Computed values

Li2TiTeO6 (space group R3), Mn substituting for Li (3-fold site), 1 in 8 by PBEsol+SOC (remark: doubtful: the moment doesn't fit the electron count, so bands are partly filled on this k-mesh) → net magnetic moment of the simulation cell (spin only) 4.888 Bohr magnetons, max. atomic spin moment m_s 4.342 Bohr magnetons, largest single-atom μ_orb (magnitude) 0.003 Bohr magnetons
zirconium diselenide (space group No. 87) by r2SCAN+rVV10 → average net Bader charge per Zr atom 2.04 e, average net Bader charge per Se atom -1.02 e
Tl3Tm2YS6 (space group C2/m) by r2SCAN+rVV10 → electron effective mass 0.89 m_e
orthorhombic calcium silicon nitride by r2SCAN → rms vibrational amplitude of Ca in the a direction at 298 K 0.104 angstrom, rms displacement of Ca along the b axis at 298 K 0.100 angstrom, rms displacement of Ca along c at 298 K 0.080 angstrom, rms vibrational amplitude of Si in the a direction at 298 K 0.059 angstrom, rms displacement of Si along the b axis at 298 K 0.058 angstrom, rms displacement of Si along c at 298 K 0.055 angstrom